| Formula | Space group | Method | Remark | Result |
|---|---|---|---|---|
| Y5Co4Al3 | Pm | r²SCAN | - | magnetic moment 0.08 μB per formula unit |
| Ca4AsCl5 | Immm | r²SCAN+rVV10 | - | magnetic moment 0.00 μB per formula unit |
| Mn2CoSn | F-43m | LAK | other calculations of this phase find no net moment | total spin moment 9.00 μB/formula unit |
| K3Cu3P2 | R-3m | HSE06 | - | magnetic moment 0.00 μB/formula unit |
| orthorhombic nitrosonium tetrafluoroborate ((NO)(BF4)) | P212121 | r²SCAN+D3 | - | magnetic moment 0.00 μB/formula unit |
| trigonal Tl2PuCl6 | P-3m1 | PBEsol | another spin order may be lower | total spin moment 4.00 μB/formula unit |
| rhombohedral Zr5In2C3 | R-3m | r²SCAN | - | net moment per formula unit 0.00 μB |
| monoclinic MoAl4 | Cm | r²SCAN | - | magnetic moment per formula unit 0.00 μB |
| hexagonal Zr5Ga3Ge | P63/mcm | PBEsol | - | magnetic moment per formula unit 0.00 μB |
| tetragonal ScMnP | P4/nmm | r²SCAN | - | net moment 3.0 μB/formula unit |
| FeCo4ZnGa2 | P4/mmm | vdW-DF2 | another spin order may be lower | net magnetic moment 4.61 μB/formula unit |
| tetragonal MnNiAl2 | P4/mmm | LAK | - | total magnetization per formula unit 3.19 μ_B |
| monoclinic Ag(AsF6)F | P21/m | r²SCAN | - | total magnetic moment 0.00 μB per formula unit |
| orthorhombic KSn2 | Imma | r²SCAN | - | magnetic moment 0.00 μB per formula unit |
| Li2Cd3Cl8 | C2/m | r²SCAN+rVV10 | - | magnetic moment 0.00 μB per formula unit |
| tetragonal GdCuOSe | P4/nmm | r²SCAN | - | net magnetic moment 0.00 μB per formula unit |